compound, space group, case, theory, result
SrGa2Te2Se2(011) surface, Cccm, -, r2SCAN+rVV10, γ_surf 0.32 J/m2
Cs2Hf(BO3)2, R-3m, -, r2SCAN+rVV10, density-of-states mass of conduction electrons 0.88 mₑ; 300 K effective density of conduction-band states NC 2.1e+19 cm⁻³; spacing of the two lowest CBs 0.57 eV; mh* 1.9 mₑ; hole density-of-states effective mass 3.6 mₑ; 300 K effective density of valence-band states NV 1.7e+20 cm⁻³
Sr5(AsO4)3F, P63/m, "(10-11) surface, ending in half a plane of O over Sr, O, half a plane of O and SrAsO, from the bulk band edges", HSE, CBM depth below vacuum 1.00 eV
CsAgThS3, Cmcm, -, r2SCAN+rVV10, E(VB) − E(VB−1) 0.00 eV